Simulation summary

monoclinic GeP (C2/m)
functional: r2SCAN+D4
unit-cell volume: 516.2 Å³
number of atoms in the cell: 24

neodymium chromium boride NdCrB4 (#55)
functional: r2SCAN+rVV10
unit-cell volume: 251.5 Å³
number of formula units Z: 4

iron hafnium zirconium oxide FeHf7Zr8O32 (#121)
functional: r²SCAN
unit-cell volume (96 atoms): 1080 Å³

zirconium scandium ruthenium phosphide Zr2ScRu3P3 (#38)
functional: LDA
unit-cell volume: 263.7 Å³
number of formula units Z: 2

Al3O3N (#166)
functional: HSE
unit-cell volume (hexagonal axes, Z = 6): 379.7 Å³
volume per atom: 9.040 Å³

zirconium titanium nitride Zr3Ti5N4 (#44)
functional: GGA-PBEsol
unit-cell volume: 322.0 Å³
number of atoms in the cell: 24

MgAu2ZnIn (P3m1)
functional: GGA-PBEsol
unit-cell volume: 95.96 Å³
number of formula units Z: 1

calcium bismuth tantalum oxide CaBiTaO5 (#61)
functional: r²SCAN
unit-cell volume: 917.8 Å³
number of atoms in the cell: 64
volume per atom: 14.34 Å³

niobium boride NbB2 (#194)
functional: PET-OMat-S (machine-learned potential)
unit-cell volume: 119.8 Å³
number of atoms in the cell: 12
volume per atom: 9.980 Å³

In2Po5 (C2/m)
functional: r2SCAN+D3(BJ)
unit-cell volume: 523.2 Å³
number of formula units Z: 2

cubic CoGe
functional: GGA-PBE
unit-cell volume (Z = 4): 99.62 Å³

Sc5Cl8 (C2/m)
functional: PBE+D3(BJ)
unit-cell volume (26 atoms): 601.1 Å³

Fe4CoPt2Ni (Amm2)
functional: GGA-PBEsol
unit-cell volume (16 atoms): 193.9 Å³
volume per atom: 12.12 Å³

Ag2ZnSiO4 (#82)
functional: r²SCAN
unit-cell volume (16 atoms): 206.6 Å³

Mg (#229)
functional: vdW-DF2
unit-cell volume (2 atoms): 45.29 Å³
volume per atom: 22.65 Å³

Zr2MnIr2CuAl2 (#115)
functional: MACE-MPA-0 (machine-learned potential)
unit-cell volume: 125.9 Å³
number of formula units Z: 1

Au9In2Sn (P-3m1)
functional: PET-OMat-S (machine-learned potential)
unit-cell volume: 230.8 Å³
number of formula units Z: 1

Pt3Hg (I4/mmm)
functional: r²SCAN
unit-cell volume: 131.1 Å³
number of atoms in the cell: 8
volume per atom: 16.39 Å³

potassium palladium oxide K2PdO2 (#71)
functional: B3PW91
unit-cell volume (10 atoms): 165.2 Å³

A15 Nb3Ge
functional: GGA-PBEsol
unit-cell volume: 132.6 Å³
number of atoms in the cell: 8

titanium cobalt aluminum nitride Ti4CoAlN2 (#187)
functional: GGA-PBEsol
unit-cell volume: 96.58 Å³
number of atoms in the cell: 8

calcium carbide Ca2C3 (#220)
functional: r²SCAN
unit-cell volume: 604.8 Å³
number of atoms in the cell: 40
volume per atom: 15.12 Å³

SiGe (#187)
functional: GGA-PBE
unit-cell volume: 88.43 Å³
number of atoms in the cell: 4

lanthanum yttrium aluminum oxide LaYAl2O6 (#121)
functional: MACE-MPA-0 (machine-learned potential)
unit-cell volume (Z = 2): 215.8 Å³

layered LiRhO2 (#166)
functional: r²SCAN
unit-cell volume (hexagonal axes): 112.8 Å³
number of formula units Z: 3

Nb-Ru-Mo compound Nb3RuMo4 (#123)
functional: GGA-PBEsol
unit-cell volume (8 atoms): 127.0 Å³
volume per atom: 15.88 Å³

cesium chromium chloride CsCrCl3 (#20)
functional: r2SCAN+rVV10
unit-cell volume: 1050 Å³
number of atoms in the cell: 40
volume per atom: 26.24 Å³

Ba-Pt-Al compound BaPt2Al (#59)
functional: r²SCAN
unit-cell volume: 190.2 Å³
number of atoms in the cell: 8

chromium boride CrB4 (#71)
functional: GGA-PBEsol
unit-cell volume: 72.77 Å³
number of formula units Z: 2
volume per atom: 7.277 Å³

BiSbSe2Te (R3m)
functional: LDA
unit-cell volume (hexagonal axes): 417.3 Å³
number of atoms in the cell: 15

titanium hafnium niobium oxide TiHf2NbO8 (#12)
functional: PBEsol+U
unit-cell volume: 287.6 Å³
number of atoms in the cell: 24
volume per atom: 11.99 Å³

Hg2Zn2Se3Te (#8)
functional: GGA-PBEsol
unit-cell volume: 429.0 Å³
number of atoms in the cell: 16